{"compound": "Ba2AgTaO5", "space_group": "Cmmm, #65", "method": "r2SCAN", "formation energy [eV/atom]": -2.7}
{"compound": "MoCo2", "space_group": "Cmcm, #63", "method": "SevenNet-l3i5 (machine-learned potential)", "formation energy [eV/atom]": 0.0}
{"compound": "MgIn2GeN4", "space_group": "I-42m, #121", "method": "PBEsol", "remark": "doubtful: two programs disagree under PBEsol", "formation energy [eV/atom]": -0.3}
{"compound": "MgHg2Sn2Se5", "space_group": "R3m, #160", "method": "r2SCAN", "formation energy [eV/atom]": -0.5}
{"compound": "YZnIn2", "space_group": "P4/mmm, #123", "method": "AM05", "formation energy [eV/atom]": -0.4}
{"compound": "Pb4MgSe2Te3", "space_group": "I4mm, #107", "method": "PBEsol", "formation energy [eV/atom]": -0.5}
{"compound": "Ga4SbBi3", "space_group": "P-43m", "method": "LDA", "formation energy [eV/atom]": 0.0}
{"compound": "Hf3In4", "space_group": "P4/mbm, #127", "method": "vdW-DF3-opt1", "remark": "doubtful: it includes the strain energy of another functional's geometry", "formation energy [eV/atom]": -0.1}
{"compound": "In2GeTe", "space_group": "I-42d, #122", "method": "HSE06", "formation energy [eV/atom]": -0.2}
{"compound": "Sr3Ag4Ga2", "space_group": "C2/m, #12", "method": "r2SCAN", "formation energy [eV/atom]": -0.3}
{"compound": "TlLa2CuSe4", "space_group": "Cmcm, #63", "method": "r2SCAN+rVV10", "formation energy [eV/atom]": -1.6}
{"compound": "CrTiF6", "space_group": "P-1, #2", "method": "r2SCAN+U", "formation energy [eV/atom]": -3.4}
{"compound": "Sn2Sb2Te5", "space_group": "Cm", "method": "LAK", "remark": "doubtful: it includes the strain energy of another functional's geometry", "formation energy [eV/atom]": -0.1}
{"compound": "SnPTe3", "space_group": "P21/m, #11", "method": "r2SCAN", "formation energy [eV/atom]": 0.0}
{"compound": "Nd2GeI2", "space_group": "P-3m1, #164", "method": "HSE06+D3", "formation energy [eV/atom]": -1.4}
{"compound": "PtCd2In", "space_group": "P4/mmm, #123", "method": "HSE06", "remark": "doubtful: it includes the strain energy of another functional's geometry", "formation energy [eV/atom]": -0.2}
{"compound": "Cd5SSeTe3", "space_group": "R3m, #160", "method": "r2SCAN", "formation energy [eV/atom]": -0.6}
{"compound": "YPtAg", "space_group": "Cmcm, #63", "method": "HSE06", "remark": "doubtful: it includes the strain energy of another functional's geometry", "formation energy [eV/atom]": -0.9}
{"compound": "Bi2PaMoO8", "space_group": "Cmmm, #65", "method": "r2SCAN", "formation energy [eV/atom]": -2.2}
{"compound": "Cd3S2Te", "space_group": "P63mc, #186", "method": "PBEsol", "formation energy [eV/atom]": -0.5}
{"compound": "Sr2MgH6", "space_group": "P-3m1, #164", "method": "SCAN", "formation energy [eV/atom]": -0.6}
{"compound": "Sc2TiP3", "space_group": "C2/m", "method": "r2SCAN", "formation energy [eV/atom]": -1.5}
{"compound": "RaSn", "space_group": "Cmcm, #63", "method": "r2SCAN", "formation energy [eV/atom]": -0.7}
{"compound": "Hf2NiCu3Al2", "space_group": "P3m1, #156", "method": "r2SCAN", "formation energy [eV/atom]": -0.4}